Computed values

[PET-MAD-S 1.6+D3(BJ) (machine-learned potential)] BiSF (space group #156): bulk modulus = 41 GPa
[PBEsol] CdS (space group R3m), at 6 GPa: calculated band gap = 1.23 eV [observed: CdS (wurtzite, zincblende) at ambient pressure: band gap = 2.42 eV (300 K, direct)]
[r²SCAN+U] KCrF4 (space group Cmcm): electron mass (along a) = 0.77 m_e, electron mass (along c) = 1.1 m_e
[r2SCAN] PtSi–Ga₂AsP(110) interface: interface energy = 0.805 J/m²